DFT results

Mg1 Pd8 V2 in C2/m by DFT (r2SCAN) → quadrupole coupling size (V) 1.86 MHz, highest NQR line (V) 0.395 MHz